Computed values

r2SCAN+rVV10 run on AgCd2GaTe4 (I-42m), at 300 K finished: cubic forces at classical thermal displacements percent of harmonic = 23, four phonon percent of heat carrying phonons scattering = 26, tunnelling percent of conductivity = 4
r2SCAN meta-GGA run on Rb2NaRhH6 (P-3m1), at 300 K finished: cubic forces at classical thermal displacements percent of harmonic = 21, four phonon percent of heat carrying phonons scattering = 10, tunnelling percent of conductivity = 6
r2SCAN meta-GGA run on Na3GaB4O9 (P2_1/m), at 600 K finished: cubic forces at classical thermal displacements percent of harmonic = 18, four phonon percent of heat carrying phonons scattering = 17, tunnelling percent of conductivity = 31
r2SCAN+rVV10 run on Bi2MnTe4 (R-3m), at 300 K finished: cubic forces at classical thermal displacements percent of harmonic = 22, four phonon percent of heat carrying phonons scattering = 9, tunnelling percent of conductivity = 10
r2SCAN+rVV10 run on SnSe2 (R-3m), at 600 K finished: cubic forces at classical thermal displacements percent of harmonic = 24, four phonon percent of heat carrying phonons scattering = 10, tunnelling percent of conductivity = 3
r2SCAN meta-GGA run on TmAgSe2 (P212121), at 300 K finished: cubic forces at classical thermal displacements percent of harmonic = 23, four phonon percent of heat carrying phonons scattering = 17, tunnelling percent of conductivity = 25
r2SCAN+rVV10 run on SrUP2S8 (P42/mbc), at 300 K finished: cubic forces at classical thermal displacements percent of harmonic = 17, four phonon percent of heat carrying phonons scattering = 6, tunnelling percent of conductivity = 8
r2SCAN meta-GGA run on La2Be2O5 (C2/c), at 600 K finished: cubic forces at classical thermal displacements percent of harmonic = 18, four phonon percent of heat carrying phonons scattering = 27, tunnelling percent of conductivity = 47
r2SCAN meta-GGA run on SrCuScS3 (Cmcm), at 600 K finished: cubic forces at classical thermal displacements percent of harmonic = 29, four phonon percent of heat carrying phonons scattering = 18, tunnelling percent of conductivity = 18
r2SCAN meta-GGA run on NaYO2 (C2/c), at 300 K finished: cubic forces at classical thermal displacements percent of harmonic = 15, four phonon percent of heat carrying phonons scattering = 18, tunnelling percent of conductivity = 9
r2SCAN+U run on NbV3O8 (Cm), at 600 K finished: cubic forces at classical thermal displacements percent of harmonic = 23, four phonon percent of heat carrying phonons scattering = 13, tunnelling percent of conductivity = 21
r2SCAN meta-GGA run on Bi3InMo2O12 (C2/c), at 600 K finished: cubic forces at classical thermal displacements percent of harmonic = 20, four phonon percent of heat carrying phonons scattering = 18, tunnelling percent of conductivity = 55
r2SCAN+rVV10 run on Sr3Ca3As4P2 (P-62m), at 300 K finished: cubic forces at classical thermal displacements percent of harmonic = 20, four phonon percent of heat carrying phonons scattering = 4, tunnelling percent of conductivity = 4
r2SCAN meta-GGA run on O-form P2O5, at 300 K finished: cubic forces at classical thermal displacements percent of harmonic = 13
r2SCAN+rVV10 run on Ca3Cu2O4Br2 (I4/mmm), at 600 K finished: cubic forces at classical thermal displacements percent of harmonic = 25, four phonon percent of heat carrying phonons scattering = 17, tunnelling percent of conductivity = 17
r2SCAN meta-GGA run on Sr2TiIrO6 (C2/m), at 300 K finished: cubic forces at classical thermal displacements percent of harmonic = 14, four phonon percent of heat carrying phonons scattering = 16, tunnelling percent of conductivity = 10